When InNi2Pd in P4/mmm ((001) in-plane biaxial strain of -1%) is calculated with PBEsol+DMFT, the electronic heat capacity coefficient γ is 28.272 mJ/(mol K²). When Sc5Ru4Ga in P4/mmm is calculated with PBEsol+DMFT, the electronic heat capacity coefficient γ is 13.77 mJ/(mol K²).